Computed values

SnNb3Ge5 (C2, No. 5) was studied in PBEsol, where its unit cell volume (Z = 2) equals 299.5 Å³.
Within PET-OMAD-S (machine-learned potential), AgBaAs (P6_3/mmc, No. 194) is found to have a unit cell volume (6 atoms) of 161.4 Å³.
Within PET-OMat-S (machine-learned potential), IrNiSi4 (R-3m) is found to have a unit cell volume (hexagonal axes, Z = 3) of 261.4 Å³ and a volume per atom of 14.52 Å³.
Within r2SCAN, CuAsO4 (C2/c, No. 15) is found to have a unit cell volume of 323.8 Å³ and a number of formula units Z of 4.
Rb3BrF2 (Immm) was studied in r2SCAN+rVV10, where its unit cell volume equals 343.9 Å³ and its number of formula units Z equals 2.
Within optPBE-vdW, La3In2Ga (P-3m1) is found to have a unit cell volume of 179.6 Å³ and a number of atoms in the cell of 6.
Within r2SCAN, ZrScS2 (R3m, No. 160) is found to have a unit cell volume (hexagonal axes) of 213.8 Å³ and a number of atoms in the cell of 12.
InAlAsSb (R3m) was studied in PBEsol, where its unit cell volume (hexagonal axes, 24 atoms) equals 686.6 Å³.